DFT results

## Ti<sub>4</sub>CuAgAl<sub>6</sub> (C2/m)
SCAN results
computed VBM–CBM gap: 0.00 eV

## SrVO3Cl (Pnma)
DFT-r2SCAN results
static relative permittivity: 13.7

## C<sub>6</sub>H<sub>15</sub>Cl<sub>3</sub>CuN<sub>2</sub>O (Pna2<sub>1</sub>)
B1WC results
net magnetic moment μ: 0.04 μB per atom

## Ba<sub>6</sub>PoO<sub>8</sub> (Fm-3m)
DFT-r2SCAN results
V/N: 21.5 Å^3/atom